formula	space group	case	functional	result
RhInO4	P21/c	(11-1) face, slab: large	DFT-r2SCAN	r²SCAN ΔE_ads(H) -2.16 eV
Ru2Y2O7	Fd-3m	(110) face	DFT-r2SCAN	r²SCAN ΔE_ads(H) -1.00 eV; CH3 adsorption energy (r2SCAN) 0.12 eV; ΔE(H*) − ΔE(CH3*) computed with r2SCAN -1.12 eV
AgCu4Er	F-43m	-	DFT-r2SCAN	r²SCAN ΔE_ads(H) -0.57 eV; r²SCAN ΔE_ads(S) -2.92 eV